Cu2MgO4 in P-1 | DFT (LDA) | formation energy from the elements -1.3 eV/atom